DFT results

Compound & Space group & Case & Theory & Remark & Result \\
\hline
MgCd3Te4 & I-42m, No. 121 & substitutional cobalt impurity at the magnesium site (Co_{Mg}) & r²SCAN+rVV10 with HSE06 band edges & - & zero phonon line (hole capture at charge -1) 1.67 eV; relaxation energy (hole capture at charge -1) 0.17 eV; mean phonon energy (hole capture at charge -1) 13 meV; lower bound on the Huang Rhys factor (hole capture at charge -1) 13.4; classical barrier to nonradiative capture (hole capture at charge -1) 3.25 eV; emission peak if radiative (hole capture at charge -1) 1.50 eV \\
Y5GeSe4 & I4/m, No. 87 & - & DFT-r2SCAN & - & unscreened plasma energy of free electrons 4.80 eV; least unscreened plasma energy over polarisations 4.64 eV; lowest plasmon 1.70 eV; width of clear window above plasmon 0.00 eV; sunlight absorbed by an opaque piece 50 %; daylight through a 10 nm film 60 % \\
BaTiRuAs2 & I-4m2, No. 119 & - & PBEsol+DMFT & - & largest lasting moment of a d shell in the paramagnet 0.199 μB; largest instantaneous moment of a d shell 1.588 μB; mass enhancement of the quasiparticles 1.205 \\
SnSbAs2 & Cm, No. 8 & - & r²SCAN+rVV10 & - & calculated band gap 0.00 eV \\
Fm-3m Au(111) on C2/c Bi2Se3O10(110) & - & - & r²SCAN+rVV10 with HSE06 band edges & this method failed a lab check: a barrier's change between two metals on one substrate & hole barrier 3.00 eV \\
C8H8Ag2N4O5S & P-1, No. 2 & - & r²SCAN+rVV10 & - & elastic constant (C24) -0.6 GPa; elastic constant (C25) 5.3 GPa; elastic constant (C26) -2.4 GPa; elastic constant (C34) -22.3 GPa; elastic constant (C35) 38.0 GPa; elastic constant (C36) -10.2 GPa \\
Lu6WO12 & R-3, No. 148 & electron transport & HSE06 + spin-orbit coupling & The electrons are so heavy that they may hop rather than move in bands, which the calculation assumes & Seebeck coefficient at 300 K (doping 1e+18 per cm³) -739 μV/K; Seebeck coefficient at 300 K (doping 1e+19 per cm³) -540 μV/K; Seebeck coefficient at 300 K (doping 1e+20 per cm³) -341 μV/K; Seebeck coefficient at 300 K (doping 1e+21 per cm³) -136 μV/K \\
Zn4MnO5 & P3m1 & - & r²SCAN+U & - & distance to the next valence band of its spin 0.15 eV \\
Sr6Cu2AuBi3 & Immm & - & DFT-r2SCAN & - & lowest optical phonon at the zone centre (negative if imaginary) 33.62 cm⁻¹ \\
Rb3K3ZnF8 & R-3m, No. 166 & - & DFT-r2SCAN & - & energy above hull 42 meV/atom; cohesive energy 3.73 eV/atom; density 3.22 g/cm³ \\
KUVO6 & P2_1/c, No. 14 & - & DFT-r2SCAN & - & energy above hull 9 meV/atom; cohesive energy 6.02 eV/atom; density 4.69 g/cm³; formation energy with spin-orbit coupling -2.924 eV/atom \\
InPdAu6 & I4/mmm, No. 139 & - & DFT-r2SCAN & - & lowest optical phonon at the zone centre (negative if imaginary) 45.00 cm⁻¹ \\